We ran r²SCAN on Ba6Rh2PdAg (R3, #146) (remark: metallic, and in good metals electrons carry most of the heat) and found that its Pugh's ductility index (B/G) is 2.90, its compressional wave velocity is 2.57 km/s, its transverse sound velocity is 1.25 km/s, its mean sound velocity vm is 1.41 km/s, its Debye characteristic temperature is 123 K and its κ_min is 0.24 W/(m·K).
We ran HSE06 on PuFeH5 (Immm) and found that its theoretical direct gap Eg^dir is 1.63 eV.
When In4BP5 (R3m, #160) is calculated with PET-OMAD-S (machine-learned potential) (remark: without LO-TO splitting), the highest optical phonon frequency at Γ is 695 cm⁻¹.
When AgScTiS4 (Imma, #74) is calculated with r²SCAN, the bandgap pressure coefficient αP is -27.8 meV/GPa, the theoretical slope of Eg versus the natural logarithm of volume is 2.20 eV, the theoretical volume deformation potential of the minimum direct band gap is 2.20 eV and the K is 79.0 GPa.
When Ba4In2Te2Se5 (P4/mbm, #127) is calculated with DD-r2SCANH with spin-orbit coupling, the Eg^dir − Eg (DD-r2SCANH) is 0.03 eV.
We ran r2SCAN+rVV10 on C4H8N6 (P21/c) and found that its ⟨q_Bader⟩(C) is 0.57 e, its ⟨q_Bader⟩(H) is 0.17 e and its ⟨q_Bader⟩(N) is -0.61 e.
When baddeleyite-type NbON (at 600 K) is calculated with r²SCAN, the intragranular κ_lat along the a axis (grain size 100 nm) is 6.5 W/(m·K), the b-axis lattice thermal conductivity of a single 100 nm grain is 7.4 W/(m·K) and the c-axis lattice thermal conductivity of a single 100 nm grain is 7.1 W/(m·K).
When Hf2TiMnAl3 (P6mm, #183) (+2% uniaxial strain along [11-20]) is calculated with r²SCAN (remark: doubtful), the atomic volume is 17.5 Å3/atom.
We ran r2SCAN+rVV10 on Ba2OTe(001) [P4/nmm] with a V3Ge(100) [Pm-3n] overlayer (remark: this method failed a lab check: work of separation) and found that its separation work is 0.93 J/m2.
We ran r²SCAN on Ce3CuGeS7 (P63) (at 600 K) and found that its lattice thermal conductivity (kL) is 1.2 W/(m·K), its κ_lat without phonon-isotope scattering is 1.2 W/(m·K), its κph with boundary scattering for 100 nm grains is 0.93 W/(m·K), its lattice thermal diffusivity is 0.66 mm²/s, its ρc_v is 1.81 MJ/(m³ K) and its heat-capacity-weighted phonon–phonon linewidth in per cent of frequency is 4.2.
We ran r²SCAN on NaCdSb (Pbca, #61) and found that its bulk modulus is 38 GPa.
When V on Mg's site in SrMg3TiN4 (I41/a) (site 16f at 0.02 0.41 0.06, in the growth that favours it most) is calculated with r2SCAN with HSE06 band edges, the energy of formation for net charge -3 with the electron chemical potential at the VBM is 12.40 eV.
When the (1 0 5) surface of Cu2MgSiS4 (I-42m, #121) (terminated by S over Cu, Si, S and S and, on the other side, terminated by Cu over S and Mg) is calculated with r²SCAN, the avg. surface energy γs is 0.58 J/m2, the offset of the empty surface band minimum below the bulk CBM is 0.79 eV and the average isotropic surface stress (positive = tensile) is 0.1 N/m.
When Mg2Ga2Te2S3 (P-3m1, #164) is calculated with r2SCAN+rVV10 shifted to the HSE06 gap, the theoretical onset–gap separation (E_onset − E_gap) is 0.82 eV, the direct absorption onset at α = 10 μm⁻¹ is 3.41 eV, the direct-transition absorption coefficient α(589 nm) is 0.00 per μm and the ideal solar cell efficiency η (thickness L = 0.5 μm, direct absorption) is 4.0 %.
We ran HSE06 on CrF3 (P4/mbm, #127) and found that its theoretical energy gap is 5.07 eV.
We ran r²SCAN on YIr12B6 (R-3m) and found that its 4d-projected local density of states at the Fermi level per eV per yttrium atom is 0.41, its 5d-projected local density of states at the Fermi level per eV per iridium atom is 0.92 and its 2p-projected local density of states at the Fermi level per eV per boron atom is 0.10.